First-principles data

Ti in P6/mmm, (11-20) surface, 11.3 Å film by PET-OMat-S (machine-learned potential) => surface energy γ 1.84 J m-2 [expt.: Ti (phase not stated): mean surface energy = 1.69 J/m² (at melting point)]
HgS<sub>2</sub>Zn(11-20) surface in P3m1, trigonal, 3.9 Å thick by PBEsol => surface energy γ 0.23 J m-2